Compound; Space group; Method; Coherence fraction κ_C/κ_L at 600 K (r2SCAN+U, BTE) [%]; Mean fractional linewidth ⟨Γ/ω⟩ at T = 600 K from the r2SCAN+U phonon Boltzmann equation [%]
CrVO4-type VPO4; Cmcm; Boltzmann equation in r²SCAN+U; 4.67; 1.97